Calculated properties

Calculations on a (101)-oriented surface of tetragonal CaIrSi3 (I4mm) with r²SCAN yield a surface energy σ of 1.21 J m-2.

With r²SCAN, we obtain for a (0001)-oriented surface of trigonal Ir2Au (P-3m1) a surface energy σ of 1.50 J m-2.